Crystal	Symmetry	Case	Theory	Transition level above valence band (+4/+3) [eV]	Transition level below conduction band (+4/+3) [eV]	Transition level above valence band (+3/+2) [eV]	Transition level below conduction band (+3/+2) [eV]	Transition level above valence band (+2/+1) [eV]	Transition level below conduction band (+2/+1) [eV]
4H-SiC	P63mc	interstitial Ti	HSE06 hybrid DFT	0.22	2.92	0.73	2.41	1.89	1.25